DFT results

Formula; Symmetry; Theory; Result
rhombohedral CeHf3N4; R-3m; r²SCAN; "volume of the conventional unit cell (hexagonal axes) 300.7 Å³; number of formula units Z 3; volume per atom 12.53 Å³"
monoclinic SbP2O7; P21/c; r²SCAN; "cell volume 564.0 Å³; number of atoms in the cell 40"
LaRhAuSi2; I-4m2; r²SCAN; "volume of the conventional unit cell 184.8 Å³; number of atoms in the cell 10"
trigonal HgZrTeO6; P-31c; r²SCAN; unit-cell volume (Z = 2) 243.9 Å³
α-Si3N4; -; GFN1-xTB (tight binding); "cell volume V 320.1 Å³; number of formula units Z 4"
rhombohedral CaPdInGe; R3m; r²SCAN; volume of the conventional unit cell (hexagonal axes, 12 atoms) 280.4 Å³
orthorhombic CaCrO4; Cmcm; r²SCAN; "unit cell volume 364.6 Å³; number of atoms in the cell 24"
YMo2Al4; I4/mmm; DFT-LDA; "unit cell volume 231.5 Å³; number of atoms in the cell 14"